First-principles data

- Ga0.117Al0.883N in P63mc, hexagonal, random solid solution: r2SCAN mean nearest-neighbour Al–N distance 1.89 Å, mean nearest-neighbour Ga–N distance 1.94 Å
- Y3Pd20Ge6 in Fm-3m: r2SCAN average Bader volume of Y 14.7 Å^3, average Bader volume of Pd 18.0 Å^3, average Bader volume of Ge 12.2 Å^3
- InRh2Fe in P4/mmm, tetragonal: N12 volume 14.7 Å³/atom
- Ba2SiGe in Amm2, orthorhombic: PBEsol+D3(BJ) mean density of states in a window of roughly ±0.2 eV centred on EF 0.360 states/eV per atom
- GaK2H5 in P4/mmm, tetragonal: PBEsol lowest optical phonon frequency at Γ (imaginary shown as negative) 92.05 cm^-1
- Sn4Cu2Pt in R-3m, rhombohedral: r2SCAN ρλ along the worst axis 13.1 ×10⁻¹⁶ Ω m²
- C6H6BIO2 in P-1, triclinic: HSE06 theoretical smallest direct gap 4.27 eV, theoretical SOC-corrected band gap 4.22 eV, theoretical direct band gap with SOC 4.22 eV
- LaGa2 (10-12) deposited on InPO4 (112): r2SCAN+rVV10 (remark: this method failed a lab check: work of separation) work of interfacial separation 2.27 J/m²
- Ag2CeSrBr8 in P-1, triclinic: r2SCAN+rVV10 4d-projected electron count per Ag site in the occupied bands 9.9, Ag 4d-band center vs. VBM (occupied states) -2.24 eV, 5d-projected electron count per Ce site in the occupied bands 2.0, 4f-projected electron count per Ce site in the occupied bands 1.0, Ce 4f-band center vs. VBM (occupied states) -1.52 eV, 4p-projected electron count per Br site in the occupied bands 5.4
- Pb2NaIO6 in Fm-3m, cubic: r2SCAN calculated density 8.06 g/cm3
- (001) Y2Mg surface in Cmcm, orthorhombic, slab thickness = 10.8 Å: SG4 (remark: doubtful: it includes the strain energy of another functional's geometry) surface energy γ 1.07 J/m²
- Bi2Si3O9 in P63/m, Si 2p core level, reference: silicon, in space group 227: r2SCAN electron binding energy with the valence band edge Ev taken as zero 99.92 eV, core-electron binding energy shift (ΔCEBE) 1.13 eV, initial-state core-level shift -0.98 eV, core-level shift due to final-state effects 2.10 eV
- AuVTi2C in P4/mmm, tetragonal: r2SCAN optical absorption per unit volume of a small spherical particle in water between 400 and 700 nm 12 μm²/μm³, optical absorption per unit volume of a small spherical particle in water between 700 and 1350 nm 3.8 μm²/μm³
- Ca2Li2Si2O7 in P6122, hexagonal: r2SCAN upper limit of the phonon spectrum 1053 cm^-1, frequency of the uppermost LO branch as q → 0 1053 cm^-1, first moment of the normalized phonon density of states 447 cm^-1, TD derived from the average phonon frequency 857 K, max. phononic bandgap width 167 cm^-1, ZPE 83.1 meV per atom
- Cu2TeBr6 in R-3, rhombohedral: r2SCAN+rVV10 theoretical Eg 1.41 eV
- Hf2Sr3S7 in Pnma, orthorhombic, non-spin-polarized: r2SCAN+rVV10 calculated density 4.74 g/cm3, crystal binding energy relative to isolated atoms 5.54 eV atom⁻¹
- (11-20) Ba3N surface in P63/mcm, hexagonal, Ba-terminated, with 2 Ba beneath: r2SCAN+rVV10 mean in-plane tensile surface stress 0.2 N/m
- MnCoPdAl in F-43m: r2SCAN optical absorption per unit volume of a small spherical particle in water between 400 and 700 nm 16 μm²/μm³, optical absorption per unit volume of a small spherical particle in water between 700 and 1350 nm 9.0 μm²/μm³
- cobalt ultraphosphate (CoP4O11) in P21/c, monoclinic: r2SCAN+U nearest-neighbour bond length d(P–O) 1.46 Å, nearest-neighbour bond length d(Co–O) 2.05 Å
- Zn3Mg3S5Se in P3m1, trigonal: AK13 directionally averaged hole effective mass (harmonic mean) 0.587 m_0
- SnPtCa2O6 in P21/c, monoclinic, hole carriers: HSE06 with spin–orbit coupling maximum power factor per unit relaxation time (PF/τ) for Seebeck magnitudes ≥ 100 μV/K at 300 K 6.4 ×10¹⁰ W/(m K² s)
- 4M-yttrium fluoroselenide, selenium vacancy (V_Se), site multiplicity 2, Wyckoff letter e, coordinates 0.16 0.25 0.99: r2SCAN with HSE06 band edges (remark: further charges may be stable) charge-state transition level (+2/+1) referenced to the VBM 2.21 eV, charge-state transition level (+2/+1) under the CBM 0.84 eV
- SrCdBiF in P4/nmm: r2SCAN+rVV10 distance to the convex hull 12 meV per atom, crystal binding energy relative to isolated atoms 3.57 eV atom⁻¹, calculated density 7.37 g/cm3, DFT+SOC formation energy -1.885 eV atom⁻¹
- Sc2AsPSe6Te2 in P1, triclinic: PBEsol directionally averaged hole effective mass (harmonic mean) 0.530 m_0, Voigt–Reuss–Hill shear modulus 13.75 GPa, Hill-averaged Young's modulus 33.13 GPa, Poisson's ratio (Hill) 0.204, longitudinal sound velocity vl (polycrystalline) 2.793 km/s
- ZnPbF6 in R-3, rhombohedral: r2SCAN elastic constant C15 -2.6 GPa
- Sc2PmLi3S6 in C2/m, monoclinic: r2SCAN (remark: 4f levels left out) distance to the convex hull 18 meV per atom, calculated density 3.22 g/cm3
- TcO5S in C2/c, monoclinic: r2SCAN average Bader volume of Tc 11.0 Å^3, average Bader volume of S 3.4 Å^3, average Bader volume of O 14.3 Å^3
- SnAs2O7 in P63/m: HSE06+BSE binding energy of the lowest Q = 0 exciton 0.680 eV, refractive index at 589 nm including excitonic effects 1.802
- calcium gallate (CaGa2O4) in Pna21, orthorhombic, oxygen vacancy (V_O), Wyckoff site 4a, (x, y, z) = (0.09, 0.13, 0.52), atomic chemical potentials minimizing the defect formation energy: r2SCAN with HSE06 band edges (remark: further charges may be stable) defect formation energy at the valence band maximum (q = +2) -4.91 eV, defect formation energy at the valence band maximum (q = +1) -1.49 eV, defect formation energy at the valence band maximum (q = 0) 0.99 eV
- Mg2SeS in P-4m2, tetragonal, -2% [100] uniaxial strain: r2SCAN (remark: doubtful) directionally averaged hole effective mass (harmonic mean) 0.654 m_0
- La4AsTeSe2 in P2/m, monoclinic: r2SCAN+rVV10 intraband plasma frequency 3.47 eV, vF,rms 5.48 ×10⁵ m/s, figure of merit ρ0λ 23.5 ×10⁻¹⁶ Ω m², min. plasma freq. 3.05 eV, maximum plasma frequency 3.70 eV, resistivity–mean free path product along the best axis 21.3 ×10⁻¹⁶ Ω m²
- Al2Au2Nd in P4/nmm, tetragonal: r2SCAN volume 20.2 Å³/atom